First-principles data

Cr$_{3}$Ni$_{3}$Pd (space group No. 63) / DFT-r2SCAN (remark: the magnetic order is undecided) / magnetic moment: 0.00 μB per formula unit
AlSeCl (space group Pnma) / r2SCAN+rVV10 / total magnetic moment: 0.00 μB per formula unit
tenorite (cupric oxide) / r2SCAN+U+rVV10 / total spin moment: 0.00 μB per formula unit
Ba$_{4}$Cu$_{2}$Sc$_{2}$O$_{9}$ (space group No. 69) / r2SCAN+U / total magnetic moment: 0.00 μB/formula unit
Mn$_{2}$FeZn (space group No. 123) / WC / net moment: 5.89 μB/formula unit
FeSe (space group P63/mmc) / DFT-PBE (remark: other calculations of this phase find no net moment) / total magnetic moment per formula unit: 2.31 μB
LiV$_{2}$Mo$_{4}$N$_{8}$ (space group No. 63) / DFT-PBEsol / net magnetic moment: 0.00 μB/formula unit
Ba3Fe3O6(AsO4) (space group P213) / r2SCAN+U / total spin moment per formula unit: 0.00 μB
Ti$_{3}$Cr$_{2}$Ga$_{6}$ (space group No. 59) / DFT-r2SCAN / magnetic moment: 0.00 μB/formula unit
CaAgCoF$_{6}$ (space group No. 29) / r2SCAN+U / magnetic moment: 0.00 μB/formula unit
NaNO3 (space group Pnma) / r2SCAN+rVV10 / total spin moment per formula unit: 0.00 μB
Ni$_{3}$Pt (space group No. 47) / DFT-r2SCAN / magnetic moment: 2.81 μB per formula unit
europium(II) metasilicate (space group No. 19) / DFT-PBE / total magnetic moment: 7.0 μB per formula unit
Zr$_{3}$Ti$_{2}$Si$_{3}$ (space group No. 193) / DFT-r2SCAN (remark: the magnetic order is undecided) / total magnetic moment: 0.00 μB/formula unit
Li$_{8}$GdO$_{6}$ (space group No. 148) / DFT-r2SCAN / magnetic moment: 6.0 μB/formula unit
Li$_{2}$TiNiAl$_{4}$ (space group No. 123) / DFT-PBE / total spin moment: 0.00 μB/formula unit
antiperovskite Er$_{3}$InN / LDA (VWN) (remark: other calculations of this phase find no net moment) / total spin moment: 7.86 μB/formula unit
RbTlTi2O5 (space group C2/m) / DFT-r2SCAN / net moment per formula unit: 0.00 μB
Ni$_{8}$AgAu (space group No. 10) / DFT-PBEsol (remark: another spin order may be lower) / net moment: 4.85 μB/formula unit
ruthenium monoboride (space group No. 194) / DFT-r2SCAN / total spin moment: 0.00 μB/formula unit
vanadyl molybdate (space group No. 129) / DFT-PBE / magnetic moment per formula unit: 0.00 μB
AgMgF$_{5}$ (space group No. 74) / DFT-r2SCAN / magnetic moment: 0.00 μB/formula unit
SrLaNiO$_{4}$ (space group No. 65) / DFT-r2SCAN / magnetic moment: 0.00 μB per formula unit
Y$_{3}$Al (space group No. 71) / DFT-r2SCAN / total magnetic moment: 0.00 μB per formula unit